Calculated properties

Task: estimate the r2SCAN result for La2CuZnAl6 (P4mm).
Answer: electrons per atom (filled shells, La 5d) 2.4, band centre from the Fermi level (filled shells, La 5d) -2.30 eV, electrons per atom (filled shells, La 4f) 0.1, band centre from the Fermi level (filled shells, La 4f) -1.76 eV, electrons per atom (filled shells, Cu 3d) 9.7 and band centre from the Fermi level (filled shells, Cu 3d) -3.76 eV

Q: What does r2SCAN give for tetragonal Sr2Pt4ZnGa3 (P-4m2, tetragonal)?
A: The electrons per atom (filled shells, Ga 4p) is 2.4 and the band centre from the Fermi level (filled shells, Ga 4p) is -3.39 eV.

Q: What does r2SCAN+rVV10 give for orthorhombic Rb3Fe2S4 (Pnma, orthorhombic)?
A: The electrons per atom (filled shells, Rb 4p) is 6.0, the band centre from the valence band top (filled shells, Rb 4p) is -11.18 eV, the electrons per atom (filled shells, Fe 3d) is 6.3, the band centre from the valence band top (filled shells, Fe 3d) is -3.45 eV, the electrons per atom (filled shells, S 3p) is 5.1 and the band centre from the valence band top (filled shells, S 3p) is -2.62 eV.

Task: estimate the r2SCAN+rVV10 result for monoclinic La6Sn2GeTe3 (C2/m, monoclinic).
Answer: electrons per atom (filled shells, La 5d) 2.0, band centre from the Fermi level (filled shells, La 5d) -1.92 eV, electrons per atom (filled shells, La 4f) 0.1, band centre from the Fermi level (filled shells, La 4f) -1.28 eV, electrons per atom (filled shells, Sn 5s) 1.4 and band centre from the Fermi level (filled shells, Sn 5s) -6.36 eV

Q: What does r2SCAN give for orthorhombic La2Ni9Si (Cmmm, orthorhombic)?
A: The electrons per atom (filled shells, La 5d) is 2.5, the band centre from the Fermi level (filled shells, La 5d) is -2.90 eV, the electrons per atom (filled shells, La 4f) is 0.3, the band centre from the Fermi level (filled shells, La 4f) is -1.88 eV, the electrons per atom (filled shells, Ni 3d) is 8.9 and the band centre from the Fermi level (filled shells, Ni 3d) is -1.84 eV.

Q: What does r2SCAN+rVV10 give for Sb2Te2Se (R3m)?
A: The electrons per atom (filled shells, Sb 5s) is 1.9, the band centre from the valence band top (filled shells, Sb 5s) is -8.95 eV, the electrons per atom (filled shells, Sb 5p) is 2.7, the electrons per atom (filled shells, Te 5s) is 1.9, the band centre from the valence band top (filled shells, Te 5s) is -11.28 eV and the electrons per atom (filled shells, Te 5p) is 4.2.

Q: What does r2SCAN give for trigonal BaGaGeH (P3m1, trigonal)?
A: The electrons per atom (filled shells, Ge 4s) is 1.4, the band centre from the valence band top (filled shells, Ge 4s) is -7.96 eV, the electrons per atom (filled shells, Ge 4p) is 3.4, the band centre from the valence band top (filled shells, Ge 4p) is -1.72 eV, the electrons per atom (filled shells, H 1s) is 1.2 and the band centre from the valence band top (filled shells, H 1s) is -4.32 eV.

Q: What does r2SCAN give for tetragonal ThCoSi3 (I4mm, tetragonal)?
A: The electrons per atom (filled shells, Th 6d) is 2.9, the band centre from the Fermi level (filled shells, Th 6d) is -3.97 eV, the electrons per atom (filled shells, Th 5f) is 0.7, the band centre from the Fermi level (filled shells, Th 5f) is -2.10 eV, the electrons per atom (filled shells, Co 3d) is 8.0 and the band centre from the Fermi level (filled shells, Co 3d) is -2.31 eV.

Task: estimate the r2SCAN+rVV10 result for tetragonal TaTe4 (tantalum tetratelluride) (P4/mcc, tetragonal).
Answer: electrons per atom (filled shells, Ta 5d) 4.1, band centre from the Fermi level (filled shells, Ta 5d) -3.13 eV, electrons per atom (filled shells, Te 5s) 1.9, band centre from the Fermi level (filled shells, Te 5s) -11.78 eV, electrons per atom (filled shells, Te 5p) 4.1 and band centre from the Fermi level (filled shells, Te 5p) -3.54 eV

Q: What does r2SCAN give for hexagonal Hf6PdIn2 (P-62m, hexagonal)?
A: The electrons per atom (filled shells, Hf 5d) is 3.0, the band centre from the Fermi level (filled shells, Hf 5d) is -1.60 eV, the electrons per atom (filled shells, Pd 4d) is 9.0, the band centre from the Fermi level (filled shells, Pd 4d) is -4.44 eV, the electrons per atom (filled shells, In 5s) is 1.1 and the band centre from the Fermi level (filled shells, In 5s) is -6.11 eV.

Q: What does r2SCAN give for La2Pd4GeSb3 (P-4m2)?
A: The electrons per atom (filled shells, La 5d) is 2.1, the band centre from the Fermi level (filled shells, La 5d) is -2.41 eV, the electrons per atom (filled shells, La 4f) is 0.2, the band centre from the Fermi level (filled shells, La 4f) is -1.70 eV, the electrons per atom (filled shells, Pd 4d) is 9.3 and the band centre from the Fermi level (filled shells, Pd 4d) is -3.49 eV.

Task: estimate the r2SCAN result for PdAsS (Pmn21).
Answer: electrons per atom (filled shells, S 3p) 4.5 and band centre from the Fermi level (filled shells, S 3p) -4.26 eV

Task: estimate the r2SCAN result for monoclinic Ni2Pt2Cu3 (C2/m, monoclinic).
Answer: electrons per atom (filled shells, Ni 3d) 8.8, band centre from the Fermi level (filled shells, Ni 3d) -1.88 eV, electrons per atom (filled shells, Pt 5d) 9.2, band centre from the Fermi level (filled shells, Pt 5d) -3.51 eV, electrons per atom (filled shells, Cu 3d) 9.7 and band centre from the Fermi level (filled shells, Cu 3d) -2.66 eV

Task: estimate the r2SCAN result for hexagonal Cu5In (P-62m, hexagonal).
Answer: electrons per atom (filled shells, Cu 3d) 9.8, band centre from the Fermi level (filled shells, Cu 3d) -3.16 eV, electrons per atom (filled shells, In 5s) 1.3, band centre from the Fermi level (filled shells, In 5s) -6.67 eV, electrons per atom (filled shells, In 5p) 2.9 and band centre from the Fermi level (filled shells, In 5p) -3.85 eV

Task: estimate the r2SCAN result for Al2CrS4 (P-1).
Answer: electrons per atom (filled shells, Al 3p) 1.7, electrons per atom (filled shells, Cr 3d) 4.8, band centre from the valence band top (filled shells, Cr 3d) -2.04 eV, electrons per atom (filled shells, S 3p) 4.7 and band centre from the valence band top (filled shells, S 3p) -3.98 eV

Q: What does r2SCAN+U give for NiSbO4 (I41md)?
A: The electrons per atom (filled shells, O 2p) is 5.0 and the band centre from the Fermi level (filled shells, O 2p) is -3.58 eV.

Task: estimate the r2SCAN+rVV10 result for monoclinic HgRuBr6 (C2/m, monoclinic).
Answer: electrons per atom (filled shells, Hg 5d) 10, band centre from the valence band top (filled shells, Hg 5d) -6.03 eV, electrons per atom (filled shells, Ru 4d) 6.5, band centre from the valence band top (filled shells, Ru 4d) -2.84 eV, electrons per atom (filled shells, Br 4p) 5.3 and band centre from the valence band top (filled shells, Br 4p) -2.14 eV

Q: What does r2SCAN+rVV10 give for C6H16N6O6 (P21/c)?
A: The electrons per atom (filled shells, C 2p) is 2.1, the band centre from the valence band top (filled shells, C 2p) is -6.48 eV, the electrons per atom (filled shells, H 1s) is 0.5, the band centre from the valence band top (filled shells, H 1s) is -8.34 eV, the electrons per atom (filled shells, O 2p) is 4.8 and the band centre from the valence band top (filled shells, O 2p) is -4.43 eV.

Task: estimate the r2SCAN+rVV10 result for Nb2SiTe4 (P-1).
Answer: electrons per atom (filled shells, Nb 4d) 4.4, band centre from the valence band top (filled shells, Nb 4d) -2.63 eV, electrons per atom (filled shells, Si 3p) 2.7, electrons per atom (filled shells, Te 5s) 1.8, band centre from the valence band top (filled shells, Te 5s) -11.55 eV and electrons per atom (filled shells, Te 5p) 4.1

Q: What does r2SCAN give for tetragonal NiPdZn6 (P4/mmm, tetragonal)?
A: The electrons per atom (filled shells, Ni 3d) is 9.1, the band centre from the Fermi level (filled shells, Ni 3d) is -1.80 eV, the electrons per atom (filled shells, Pd 4d) is 9.6, the band centre from the Fermi level (filled shells, Pd 4d) is -3.62 eV, the electrons per atom (filled shells, Zn 3d) is 10 and the band centre from the Fermi level (filled shells, Zn 3d) is -7.82 eV.

Q: What does r2SCAN+rVV10 give for orthorhombic Ta2PdS5 (Cmcm, orthorhombic)?
A: The electrons per atom (filled shells, Pd 4d) is 8.9, the band centre from the Fermi level (filled shells, Pd 4d) is -3.65 eV, the electrons per atom (filled shells, Ta 5d) is 3.6, the electrons per atom (filled shells, S 3p) is 4.5 and the band centre from the Fermi level (filled shells, S 3p) is -3.69 eV.

Task: estimate the r2SCAN result for monoclinic La2YScP4 (P2/m, monoclinic).
Answer: electrons per atom (filled shells, La 5d) 2.0, electrons per atom (filled shells, La 4f) 0.2, band centre from the Fermi level (filled shells, La 4f) -1.41 eV, electrons per atom (filled shells, Y 4d) 1.9, electrons per atom (filled shells, Sc 3d) 1.6 and electrons per atom (filled shells, P 3p) 4.0

Task: estimate the r2SCAN result for Pd7Bi2Se2 (C2/m).
Answer: electrons per atom (filled shells, Pd 4d) 9.3, band centre from the Fermi level (filled shells, Pd 4d) -2.93 eV, electrons per atom (filled shells, Bi 6s) 1.8, band centre from the Fermi level (filled shells, Bi 6s) -11.28 eV, electrons per atom (filled shells, Bi 6p) 2.9 and band centre from the Fermi level (filled shells, Bi 6p) -3.65 eV

Q: What does r2SCAN+rVV10 give for triclinic C16H13F6N5O (P1, triclinic)?
A: The electrons per atom (filled shells, N 2p) is 3.4, the band centre from the valence band top (filled shells, N 2p) is -4.65 eV, the electrons per atom (filled shells, F 2p) is 5.2 and the band centre from the valence band top (filled shells, F 2p) is -6.13 eV.

Q: What does r2SCAN give for orthorhombic Gd3Ni2Rh2Si4 (Immm, orthorhombic)?
A: The electrons per atom (filled shells, Gd 5d) is 2.1, the band centre from the Fermi level (filled shells, Gd 5d) is -2.63 eV, the electrons per atom (filled shells, Gd 4f) is 7.1, the band centre from the Fermi level (filled shells, Gd 4f) is -5.04 eV, the electrons per atom (filled shells, Ni 3d) is 8.9 and the band centre from the Fermi level (filled shells, Ni 3d) is -1.99 eV.

Q: What does r2SCAN give for cubic Fe12CoGe3 (Pm-3m, cubic)?
A: The electrons per atom (filled shells, Ge 4p) is 3.4 and the band centre from the Fermi level (filled shells, Ge 4p) is -4.71 eV.

Task: estimate the r2SCAN result for tetragonal Ag2Zn9Ga (P4/mmm, tetragonal).
Answer: electrons per atom (filled shells, Ag 4d) 9.8, band centre from the Fermi level (filled shells, Ag 4d) -5.70 eV, electrons per atom (filled shells, Zn 3d) 10, band centre from the Fermi level (filled shells, Zn 3d) -7.96 eV, electrons per atom (filled shells, Ga 4s) 1.7 and band centre from the Fermi level (filled shells, Ga 4s) -6.63 eV

Task: estimate the r2SCAN result for Pd4GaAs (Pnma).
Answer: electrons per atom (filled shells, Pd 4d) 9.2, band centre from the Fermi level (filled shells, Pd 4d) -3.16 eV, electrons per atom (filled shells, Ga 4s) 1.2, band centre from the Fermi level (filled shells, Ga 4s) -7.02 eV, electrons per atom (filled shells, Ga 4p) 2.1 and band centre from the Fermi level (filled shells, Ga 4p) -3.60 eV

Q: What does r2SCAN give for ZrInSn2 (P4/mmm)?
A: The electrons per atom (filled shells, Sn 5s) is 1.4, the band centre from the Fermi level (filled shells, Sn 5s) is -7.13 eV, the electrons per atom (filled shells, Sn 5p) is 2.6 and the band centre from the Fermi level (filled shells, Sn 5p) is -2.97 eV.

Task: estimate the r2SCAN result for tetragonal PtAu8 (I4/mmm, tetragonal).
Answer: electrons per atom (filled shells, Pt 5d) 9.2, band centre from the Fermi level (filled shells, Pt 5d) -2.39 eV, electrons per atom (filled shells, Au 5d) 9.8 and band centre from the Fermi level (filled shells, Au 5d) -4.22 eV

Q: What does r2SCAN+rVV10 give for Ge(SO4)2 (C2/c)?
A: The electrons per atom (filled shells, O 2p) is 4.8 and the band centre from the valence band top (filled shells, O 2p) is -2.74 eV.

Task: estimate the r2SCAN result for monoclinic YSc2Ag6 (C2/m, monoclinic).
Answer: electrons per atom (filled shells, Y 4d) 2.3, band centre from the Fermi level (filled shells, Y 4d) -2.47 eV, electrons per atom (filled shells, Sc 3d) 1.9, band centre from the Fermi level (filled shells, Sc 3d) -1.83 eV, electrons per atom (filled shells, Ag 4d) 9.8 and band centre from the Fermi level (filled shells, Ag 4d) -5.30 eV